DFT results

C2FeSc2 (C2/m, #12) / r²SCAN / stiffness matrix element C46: -3.5 GPa